DFT results

| Compound | Symmetry | Functional | Volume-normalized absorption cross section of a small nanosphere in water (400–700 nm) [μm²/μm³] | Volume-normalized absorption cross section of a small nanosphere in water (700–1350 nm) [μm²/μm³] |
|---|---|---|---|---|
| tetragonal TiCoPdZn | P4mm, no. 99 | DFT (r2SCAN) | 12 | 5.7 |
| orthorhombic ZnTi6N4 | Cmcm, no. 63 | DFT (r2SCAN) | 17 | 5.2 |
| tetragonal MgRuIn4 | I4/mcm, no. 140 | DFT (r2SCAN) | 12 | 5.5 |
| orthorhombic Eu2AuGe3 | Fmmm, no. 69 | DFT (r2SCAN) | 14 | 6.6 |
| monoclinic Ca4AgIn | P2_1/m, no. 11 | DFT (r2SCAN) | 44 | 6.0 |
| cubic Zr6Rh7Ga16 | Fm-3m, no. 225 | DFT (r2SCAN) | 14 | 5.4 |
| orthorhombic BaLaSn3 | Cmcm, no. 63 | DFT (r2SCAN) | 13 | 6.5 |
| monoclinic CaMg3Ga2 | C2/m, no. 12 | DFT (r2SCAN) | 13 | 4.5 |
| Ag3Ti3S8 | R-3m | DFT (r2SCAN) | 18 | 6.5 |
| orthorhombic LaZnSi | Pmmm, no. 47 | DFT (r2SCAN) | 14 | 5.5 |
| MgZrNiPt | F-43m | DFT (r2SCAN) | 18 | 7.9 |
| Sc2Pt | P-62m | DFT (r2SCAN) | 16 | 7.3 |
| orthorhombic Nb12Ga3Sn | Pmmm, no. 47 | DFT (r2SCAN) | 11 | 4.6 |
| cubic Mg2PdAg | Fm-3m, no. 225 | DFT (r2SCAN) | 28 | 0.83 |
| orthorhombic Zr3RhPt2In2Al | Amm2, no. 38 | DFT (r2SCAN) | 11 | 4.3 |
| tetragonal Rh12Si5 | I4/m, no. 87 | DFT (r2SCAN) | 15 | 3.8 |